Computed values

Task: estimate the r2SCAN result for Ti2W3As4 (space group No. 8).
Answer: energy above hull 94 meV/atom, cohesive energy 5.39 eV/atom, states at Fermi level 0.31 per eV per atom, unenhanced Sommerfeld coefficient 6.57 mJ/(mol K²), density 10.23 g/cm³ and formation energy with spin-orbit coupling -0.398 eV/atom

Task: estimate the r2SCAN result for Ti5AlSn2 (space group I4/mcm).
Answer: energy above hull 0.0 meV/atom, cohesive energy 4.60 eV/atom, states at Fermi level 0.87 per eV per atom, unenhanced Sommerfeld coefficient 16.32 mJ/(mol K²), density 5.78 g/cm³ and formation energy with spin-orbit coupling -0.412 eV/atom

Task: estimate the r²SCAN+rVV10 result for Na3PaNp2Te6 (space group No. 12).
Answer: energy above hull 10 meV/atom, cohesive energy 4.17 eV/atom, states at Fermi level 0.45 per eV per atom, unenhanced Sommerfeld coefficient 12.7 mJ/(mol K²), density 6.59 g/cm³ and formation energy with spin-orbit coupling -1.201 eV/atom

Q: What does r2SCAN give for CaY3Fe (space group No. 221)?
A: The energy above hull is 169 meV/atom, the cohesive energy is 3.66 eV/atom, the states at Fermi level is 0.79 per eV per atom, the unenhanced Sommerfeld coefficient is 9.30 mJ/(mol K²) and the density is 3.82 g/cm³.

Q: What does r2SCAN give for HfPd4Pt3 (space group No. 71)?
A: The energy above hull is 0.0 meV/atom, the cohesive energy is 5.56 eV/atom, the states at Fermi level is 0.68 per eV per atom, the unenhanced Sommerfeld coefficient is 12.72 mJ/(mol K²), the density is 15.88 g/cm³ and the formation energy with spin-orbit coupling is -0.569 eV/atom.

When UAl2 (Fd-3m) is measured, the Sommerfeld coefficient is 141.9 mJ/(mol K²) (specific heat), the density is 8.1 g/cm³ (293 K) and the formation enthalpy is -22.2 kcal/mol (298 K).
Q: What does r2SCAN give for uranium dialuminide (UAl2) (space group No. 227)?
A: The energy above hull is 0.0 meV/atom, the cohesive energy is 4.49 eV/atom, the states at Fermi level is 0.87 per eV per atom, the unenhanced Sommerfeld coefficient is 6.12 mJ/(mol K²), the density is 8.20 g/cm³ and the formation energy with spin-orbit coupling is -0.273 eV/atom.

Q: What does r2SCAN give for Mg4Zn5 (space group No. 139)?
A: The energy above hull is 112 meV/atom, the cohesive energy is 1.60 eV/atom, the states at Fermi level is 0.29 per eV per atom, the unenhanced Sommerfeld coefficient is 6.12 mJ/(mol K²) and the density is 4.53 g/cm³.

Task: estimate the r2SCAN result for Ca3Ni4Si4N3 (space group No. 139).
Answer: energy above hull 31 meV/atom, cohesive energy 5.07 eV/atom, states at Fermi level 0.26 per eV per atom, unenhanced Sommerfeld coefficient 8.5 mJ/(mol K²) and density 4.38 g/cm³

As measured, TiSi (Pnma) has a density of 4.21 g/cm³ (X-ray).
Task: estimate the r2SCAN result for titanium monosilicide (TiSi) (space group No. 63).
Answer: energy above hull 0.0 meV/atom, cohesive energy 5.47 eV/atom, states at Fermi level 0.31 per eV per atom, unenhanced Sommerfeld coefficient 1.46 mJ/(mol K²) and density 4.27 g/cm³

Q: What does r2SCAN give for VFeB3 (space group No. 63)?
A: The energy above hull is 0.0 meV/atom, the cohesive energy is 6.16 eV/atom, the states at Fermi level is 0.36 per eV per atom, the unenhanced Sommerfeld coefficient is 4.30 mJ/(mol K²) and the density is 5.90 g/cm³.

Q: What does r2SCAN give for Ni8RhTe8 (space group Fm-3m)?
A: The energy above hull is 6 meV/atom, the cohesive energy is 3.80 eV/atom, the states at Fermi level is 0.87 per eV per atom, the unenhanced Sommerfeld coefficient is 34.7 mJ/(mol K²), the density is 7.58 g/cm³ and the formation energy with spin-orbit coupling is -0.211 eV/atom.

Task: estimate the r²SCAN+rVV10 result for La4GeBi2 (space group No. 122).
Answer: energy above hull 20 meV/atom, cohesive energy 4.80 eV/atom, states at Fermi level 0.65 per eV per atom, unenhanced Sommerfeld coefficient 10.71 mJ/(mol K²), density 7.63 g/cm³ and formation energy with spin-orbit coupling -1.067 eV/atom

Q: What does r²SCAN+rVV10 give for K6ZnP5 (space group No. 59)?
A: The energy above hull is 7 meV/atom, the cohesive energy is 2.63 eV/atom, the states at Fermi level is 0.13 per eV per atom, the unenhanced Sommerfeld coefficient is 3.7 mJ/(mol K²) and the density is 2.19 g/cm³.

Experimentally, BaSn3 (P63/mmc) has a formation enthalpy of -189 kJ/mol (relative to gray tin).
Task: estimate the r2SCAN result for BaSn3 (space group No. 194).
Answer: energy above hull 28 meV/atom, cohesive energy 3.45 eV/atom, states at Fermi level 0.40 per eV per atom, unenhanced Sommerfeld coefficient 3.80 mJ/(mol K²), density 6.34 g/cm³ and formation energy with spin-orbit coupling -0.495 eV/atom

Task: estimate the r2SCAN result for MnCoNiAl (space group No. 216).
Answer: energy above hull 0.0 meV/atom, cohesive energy 4.55 eV/atom, states at Fermi level 0.20 per eV per atom, unenhanced Sommerfeld coefficient 1.84 mJ/(mol K²) and density 7.04 g/cm³

Task: estimate the r2SCAN result for FeCuAl (space group P4/nmm).
Answer: energy above hull 26 meV/atom, cohesive energy 4.25 eV/atom, states at Fermi level 0.45 per eV per atom, unenhanced Sommerfeld coefficient 3.18 mJ/(mol K²) and density 6.57 g/cm³

Q: What does r2SCAN give for Nb5Ru6Pd (space group No. 71)?
A: The energy above hull is 46 meV/atom, the cohesive energy is 6.44 eV/atom, the states at Fermi level is 0.72 per eV per atom, the unenhanced Sommerfeld coefficient is 20.3 mJ/(mol K²) and the density is 10.47 g/cm³.

Q: What does r2SCAN give for Cu2CoSn3S8 (space group No. 166)?
A: The energy above hull is 2 meV/atom, the cohesive energy is 3.76 eV/atom, the states at Fermi level is 0.24 per eV per atom, the unenhanced Sommerfeld coefficient is 8.0 mJ/(mol K²), the density is 4.88 g/cm³ and the formation energy with spin-orbit coupling is -0.476 eV/atom.

Q: What does r2SCAN give for Pt5GeSb (space group No. 123)?
A: The energy above hull is 108 meV/atom, the cohesive energy is 5.20 eV/atom, the states at Fermi level is 0.58 per eV per atom, the unenhanced Sommerfeld coefficient is 9.52 mJ/(mol K²), the density is 16.38 g/cm³ and the formation energy with spin-orbit coupling is -0.181 eV/atom.

Q: What does r2SCAN give for GaZr4N2S (space group No. 187)?
A: The energy above hull is 82 meV/atom, the cohesive energy is 6.31 eV/atom, the states at Fermi level is 0.35 per eV per atom, the unenhanced Sommerfeld coefficient is 6.56 mJ/(mol K²) and the density is 6.61 g/cm³.

Task: estimate the r2SCAN result for V5S6 (space group No. 163).
Answer: energy above hull 0.0 meV/atom, cohesive energy 5.05 eV/atom, states at Fermi level 0.20 per eV per atom, unenhanced Sommerfeld coefficient 5.3 mJ/(mol K²) and density 4.13 g/cm³

Task: estimate the r2SCAN result for CaPd12Sn3 (space group P4/mmm).
Answer: energy above hull 17 meV/atom, cohesive energy 4.32 eV/atom, states at Fermi level 0.39 per eV per atom, unenhanced Sommerfeld coefficient 14.7 mJ/(mol K²), density 10.65 g/cm³ and formation energy with spin-orbit coupling -0.496 eV/atom

Q: What does r2SCAN give for ScWC2 (space group No. 166)?
A: The energy above hull is 0.0 meV/atom, the cohesive energy is 7.28 eV/atom, the states at Fermi level is 0.40 per eV per atom, the unenhanced Sommerfeld coefficient is 3.80 mJ/(mol K²), the density is 9.46 g/cm³ and the formation energy with spin-orbit coupling is -0.459 eV/atom.

Task: estimate the r2SCAN result for La2ZrFe9 (space group No. 166).
Answer: energy above hull 178 meV/atom, cohesive energy 4.51 eV/atom, states at Fermi level 0.79 per eV per atom, unenhanced Sommerfeld coefficient 22.2 mJ/(mol K²) and density 7.60 g/cm³